| Formula | Symmetry | Theory | Result |
|---|---|---|---|
| tetragonal Sr₂ScPt₄Al₃ | P-4m2 | DFT-r2SCAN | conventional cell volume 205.2 Å³; number of atoms in the cell 10; volume per atom 20.52 Å³ |
| cubic ordered RbTa₀.₅Nb₀.₅O₃ | Fm-3m | DFT (LDA) | unit cell volume (40 atoms) 510.2 Å³ |
| tetragonal Fe₃CoS₄ | I-42m | rVV10 | cell volume 261.2 Å³; number of formula units Z 2; volume per atom 16.33 Å³ |
| SrCaCuAl | Cm | DFT-HSE06 | unit cell volume (8 atoms) 258.6 Å³ |
| rhombohedral Ni₃Ga₂Se₂ | R-3m | DFT-r2SCAN | cell volume V (hexagonal axes, 21 atoms) 319.7 Å³ |
| tetragonal Ca₂La₃Fe₂Nb₂P₂N₇ | I4/mmm | DFT-r2SCAN | cell volume 566.3 Å³; number of formula units Z 2 |
| tetragonal Li₂Tl₂In | I4/mmm | DFT-r2SCAN | conventional cell volume (Z = 2) 222.5 Å³ |
| monoclinic SrSb₃ | C2/m | N12 | unit-cell volume (16 atoms) 516.6 Å³ |
| TaAlCu4 | F-43m | EAM (force field) | unit cell volume 325.6 Å³; number of formula units Z 4 |
| orthorhombic MnFe₂Pd | Pmma | DFT-r2SCAN | cell volume V (Z = 4) 215.7 Å³ |
| triclinic GaSnTaS₅ | P-1 | r2SCAN+rVV10 | unit cell volume (16 atoms) 377.9 Å³; volume per atom 23.62 Å³ |
| monoclinic Rb₄K₆Tl₅Cl₁₅ | C2/m | r2SCAN+rVV10 | volume of the conventional unit cell 1644 Å³; number of formula units Z 2 |
| InN | F-43m | DFT (LDA) | volume of the unit cell (Z = 4) 122.8 Å³; volume per atom 15.35 Å³ |
| monoclinic Li₃Ti₄O₉ | Cm | DFT-r2SCAN | cell volume 318.4 Å³; number of formula units Z 2; volume per atom 9.950 Å³ |
| monoclinic Zr₃Ti₂TaN₆ | C2/m | DFT-r2SCAN | volume of the conventional unit cell (Z = 2) 262.6 Å³ |
| rhombohedral BiSbS₃ | R3m | r2SCAN+rVV10 | unit-cell volume (hexagonal axes) 378.6 Å³; number of formula units Z 3 |
| trigonal In₂NAs | P3m1 | MACE-MPA-0 (machine-learned potential) | volume of the conventional unit cell 87.56 Å³; number of formula units Z 1 |
| InTe | C2/m | HSE06+D3 | unit cell volume (Z = 12) 790.8 Å³ |
| orthorhombic CuGaSSe | I2₁2₁2₁ | r2SCAN+D4 | volume of the conventional unit cell 318.0 Å³; number of atoms in the cell 16 |
| orthorhombic AlO | Immm | DFT-r2SCAN | unit cell volume 100.0 Å³; number of formula units Z 4 |
| rhombohedral B₂O₃NH₃ | R3 | DFT-r2SCAN | conventional cell volume (hexagonal axes, 27 atoms) 224.9 Å³ |
| orthorhombic Ta₃MoSi₂ | Fmm2 | DFT-PBEsol | volume of the unit cell (24 atoms) 370.4 Å³ |
| NiAl3SiN5 | P-42m | DFT-r2SCAN | cell volume V (80 atoms) 802.4 Å³ |
| tetragonal LiMnO₂ | I4₁/amd | r2SCAN+U+rVV10 | unit cell volume 140.2 Å³; number of atoms in the cell 16 |
| tetragonal Nb₃GeO₈ | P4/mmm | MACE-MPA-0 (machine-learned potential) | volume of the unit cell 133.9 Å³; number of atoms in the cell 12 |
| orthorhombic YRuIr | Imma | DFT-PBEsol | unit cell volume (Z = 4) 208.5 Å³ |
| tetragonal Hf₂SbAsBi₂ | P4mm | DFT-r2SCAN | volume of the conventional unit cell 150.2 Å³; number of formula units Z 1; volume per atom 25.03 Å³ |
| ZrSnO4 | I-4m2 | PET-MAD-S 1.6+D3(BJ) (machine-learned potential) | unit-cell volume 167.7 Å³; number of formula units Z 2 |
| cubic NaBaB₁₂ | Fm-3m | DFT-r2SCAN | unit-cell volume (56 atoms) 597.0 Å³ |
| tetragonal Sc₅Au₄In | P4/mmm | PET-OMat-S (machine-learned potential) | unit cell volume (10 atoms) 203.5 Å³; volume per atom 20.35 Å³ |
| rhombohedral Fe₂Co₂Pd₃ | R3m | MACE-MPA-0 (machine-learned potential) | volume of the conventional unit cell (hexagonal axes) 282.6 Å³; number of formula units Z 3 |
| orthorhombic CdMgSTe | Pmm2 | DFT-PBEsol | volume of the conventional unit cell 113.1 Å³; number of formula units Z 1 |